SrCuZn3 in Cmcm; r2SCAN; ε2 at 0.5 eV excluding the intraband (Drude) term 75; ε2 at 0.75 eV excluding the intraband (Drude) term 47; ε2 at 1 eV excluding the intraband (Drude) term 39; ε2 at 1.25 eV excluding the intraband (Drude) term 35; ε2 at 1.5 eV excluding the intraband (Drude) term 28; ε2 at 2 eV excluding the intraband (Drude) term 14
CsFeTiSe3 in P21/m; r²SCAN+rVV10; mean Cs Bader volume 36.0 Å3; mean Fe Bader volume 13.0 Å3; mean Ti Bader volume 10.3 Å3; mean Se Bader volume 31.6 Å3
AgBi2Se4 in C2/m; r²SCAN+rVV10; V/N 27.2 A^3/atom
CaAcPuO6 in P-31c; HSE06; calculated bandgap energy 3.20 eV
Y3As2 in P-3m1; r²SCAN+rVV10; R(450 nm) 32 %; R(550 nm) 36 %; R(633 nm) 40 %; R(650 nm) 40 %
SrAgAuSn2 in I-4m2; r2SCAN; orbital-resolved DOS at EF for Sr 4d (eV⁻¹ per Sr atom) 0.29; orbital-resolved DOS at EF for Ag 4d (eV⁻¹ per Ag atom) 0.063; orbital-resolved DOS at EF for Au 5d (eV⁻¹ per Au atom) 0.092; orbital-resolved DOS at EF for Sn 5s (eV⁻¹ per Sn atom) 0.047; orbital-resolved DOS at EF for Sn 5p (eV⁻¹ per Sn atom) 0.41
Sc4O(110) surface in Cmce; r2SCAN; E_surf 1.38 J/m^2
titanium oxysulfate in Pnma, holes; HSE06 + SOC; peak thermoelectric power factor per relaxation time at room temperature 18 ×10¹⁰ W/(m K² s); peak thermoelectric power factor per relaxation time at 600 K 28 ×10¹⁰ W/(m K² s); peak thermoelectric power factor per relaxation time at 900 K 33 ×10¹⁰ W/(m K² s)